Simulation summary

hexagonal Hf₃Fe₂In₃ in P-62m by r2SCAN → mean net atomic charge of Hf from Bader analysis 1.27 e, mean net atomic charge of Fe from Bader analysis -1.09 e, mean net atomic charge of In from Bader analysis -0.55 e